{"compound": "orthorhombic InCuO", "space_group": "No. 67", "system": "under 5 GPa", "method": "optB88-vdW", "volume [Å³ per atom]": 15.4}
{"compound": "2H-molybdenum ditelluride", "system": "rhenium-for-molybdenum substitution", "method": "r²SCAN+rVV10 with HSE06 band edges", "transition level above valence band (+1/0) [eV]": 0.89, "transition level below conduction band (+1/0) [eV]": 0.30, "transition level above valence band (0/-1) [eV]": 1.16, "transition level below conduction band (0/-1) [eV]": 0.03}
{"compound": "tetragonal LaAu3Ga4", "space_group": "No. 123", "method": "r²SCAN", "quadrupole coupling size (Ga) [MHz]": 10.8, "highest NQR line (Ga) [MHz]": 5.40}
{"compound": "La2PdSn8", "space_group": "P4/mmm", "method": "r²SCAN", "colour CIELAB (L*)": 87, "colour CIELAB (a*)": -1, "colour CIELAB (b*)": 5, "colour CIELAB (C*)": 5}
{"compound": "tetragonal TaW5Au2", "space_group": "No. 115", "method": "PET-OMAD-S (machine-learned potential)", "energy of formation [eV per atom]": 0.24}
{"compound": "monoclinic La3Rh2Ir", "space_group": "No. 12", "method": "r²SCAN", "unscreened plasma energy of free electrons [eV]": 3.05, "least unscreened plasma energy over polarisations [eV]": 2.98, "lowest plasmon [eV]": 10.50, "sunlight absorbed by an opaque piece [%]": 51, "daylight through a 10 nm film [%]": 25, "width of hyperbolic range [eV]": 0.00}
{"compound": "K2IrBr2Cl4", "space_group": "I4/mmm", "method": "r²SCAN+rVV10", "nearest neighbours (Ir–Cl) [Å]": 2.33, "nearest neighbours (Ir–Br) [Å]": 2.46, "nearest neighbours (K–Br) [Å]": 3.46}
{"compound": "4H-SiC/amorphous B0.6Nb0.4O1.9 interface", "method": "r²SCAN with hybrid band edges", "remark": "a learned potential made the glass; this method failed a lab check: barrier for electrons", "electron barrier [eV]": 0.475}